| compound | space group | theory | bulk elastic modulus [GPa] |
|---|---|---|---|
| Fe4 H4 Ti1 Zr3 | Fmm2, orthorhombic | PET-OMat-S (machine-learned potential) | 133 |